{"formula": "ScPt4Al", "sg": "I4/mmm, no. 139", "xc": "DFT (r2SCAN)", "cell volume [Å³]": 367.4, "number of formula units Z": 4}
{"formula": "beta-bismuth monoiodide", "xc": "r2SCAN+rVV10", "unit cell volume (Z = 8) [Å³]": 651.0}
{"formula": "NbWCO", "sg": "P3m1, no. 156", "xc": "DFT (PBEsol)", "unit-cell volume [Å³]": 49.92, "number of formula units Z": 1}
{"formula": "In2Al2P3As", "sg": "P-4m2", "xc": "DFT (LDA)", "volume of the conventional unit cell [Å³]": 182.5, "number of atoms in the cell": 8}
{"formula": "Pb7Se5Te2", "sg": "R3m, no. 160", "xc": "DFT (r2SCAN)", "volume of the unit cell (hexagonal axes) [Å³]": 1688, "number of formula units Z": 3}
{"formula": "MgCuGaTe3", "sg": "Cm, no. 8", "xc": "DFT (r2SCAN)", "unit cell volume [Å³]": 353.5, "number of atoms in the cell": 12, "volume per atom [Å³]": 29.46}
{"formula": "RuP", "sg": "C2/m", "xc": "DFT (PBEsol)", "unit-cell volume [Å³]": 107.0, "number of atoms in the cell": 8}
{"formula": "Sc3PtGa3Ge2", "sg": "P-62m, no. 189", "xc": "DFT (r2SCAN)", "cell volume V [Å³]": 157.0, "number of formula units Z": 1}